YCuOS (Pmm2, orthorhombic); MACE-MPA-0 (machine-learned potential); conventional cell volume: 68.91 Å³; number of atoms in the cell: 4
In2PAs (P3m1, trigonal); GGA-PBE; unit-cell volume: 112.0 Å³; number of formula units Z: 1
Cs2MnAuSe4 (Amm2); r²SCAN+rVV10; unit-cell volume: 654.6 Å³; number of atoms in the cell: 16
Ag3InAl2Se6 (I212121, orthorhombic); MACE-MPA-0 (machine-learned potential); volume of the conventional unit cell: 1277 Å³; number of atoms in the cell: 48
LaNiP (I41md, tetragonal); OFR2; cell volume (Z = 4): 223.9 Å³; volume per atom: 18.66 Å³
antifluorite Na2Te; GGA-PBEsol; cell volume: 381.8 Å³; number of atoms in the cell: 12
theta-TaN (P-6m2, hexagonal); r2SCAN meta-GGA; unit cell volume (Z = 1): 21.54 Å³
IrCuAl4 (P4/mcc, tetragonal); HSE06 hybrid DFT; cell volume: 187.9 Å³; number of formula units Z: 2
Hf5Cd2Sn3B6 (R3m); r2SCAN meta-GGA; conventional cell volume (hexagonal axes, 48 atoms): 744.0 Å³
PtAg2Cu4 (I4/mmm, tetragonal); r²SCAN+SOC; cell volume: 211.4 Å³; number of formula units Z: 2; volume per atom: 15.10 Å³
Ti4CoHg (P4/mmm); mBEEF; conventional cell volume (6 atoms): 96.72 Å³
TiZn5Sb (P4/mmm); r2SCAN meta-GGA; unit cell volume: 120.6 Å³; number of formula units Z: 1
BaMgY2O5 (Immm, orthorhombic); GGA-PBEsol; unit-cell volume (Z = 2): 243.1 Å³; volume per atom: 13.50 Å³
ZrAsSe (P4/nmm, tetragonal); r2SCAN meta-GGA; volume of the unit cell: 119.2 Å³; number of atoms in the cell: 6
Nb8Au (I4/mmm, tetragonal); vdW-DF2; volume of the conventional unit cell (Z = 2): 347.0 Å³
Hf2Pb2B (R-3m, rhombohedral); r2SCAN meta-GGA; unit-cell volume (hexagonal axes): 320.9 Å³; number of atoms in the cell: 15
ScMn2SiC (Cmcm); r2SCAN meta-GGA; cell volume (20 atoms): 255.2 Å³
NbMoN2 (P-31m, trigonal); r2SCAN meta-GGA; volume of the conventional unit cell: 124.7 Å³; number of formula units Z: 3
HoOCl (P4/ncc, tetragonal); r²SCAN+rVV10; cell volume V: 1171 Å³; number of formula units Z: 20
Dy3Ir4Ge13 (Pm-3n, cubic); r2SCAN meta-GGA; volume of the conventional unit cell: 722.8 Å³; number of formula units Z: 2; volume per atom: 18.07 Å³
Fe3CoGa (R-3m, rhombohedral); r²SCAN+rVV10; unit cell volume (hexagonal axes, 30 atoms): 350.4 Å³
Pd2Pt (P-1); r2SCAN meta-GGA; unit-cell volume (Z = 2): 90.07 Å³; volume per atom: 15.01 Å³
Zn7Al (I4/mmm, tetragonal); r²SCAN+D3(BJ); volume of the unit cell (16 atoms): 227.6 Å³
WS3 (P4/ncc, tetragonal); DFT-LDA; volume of the conventional unit cell (Z = 4): 361.3 Å³; volume per atom: 22.58 Å³
full-Heusler MnRh2Sn; r²SCAN+rVV10; volume of the conventional unit cell (16 atoms): 242.1 Å³
In4GaAs2Sb3 (R3m, rhombohedral); GGA-PBEsol; volume of the conventional unit cell (hexagonal axes): 924.5 Å³; number of formula units Z: 3
1T-TaS2 (P-3m1); rev-vdW-DF2; unit cell volume (Z = 1): 57.51 Å³
SiNi3 (Pm-3m, cubic); r2SCAN meta-GGA; unit cell volume: 41.61 Å³; number of formula units Z: 1
Hf3InC2 (P63/mmc); r²SCAN+rVV10; cell volume: 189.1 Å³; number of atoms in the cell: 12
MnFe2Co (Pmmm, orthorhombic); PET-OMat-S (machine-learned potential); unit cell volume: 44.73 Å³; number of formula units Z: 1; volume per atom: 11.18 Å³
MgGaAl (Pnma, orthorhombic); GGA-PBE; cell volume V (Z = 4): 226.6 Å³
USbTe (P4/nmm); GGA-PBEsol; unit cell volume: 159.2 Å³; number of formula units Z: 2; volume per atom: 26.53 Å³